{"formula": "SrCo2Sb2", "sg": "I4/mmm", "case": "(100) surface, 8.6 Å film", "xc": "DFT (PBEsol)", "net spin moment [μB/atom]": 0.25}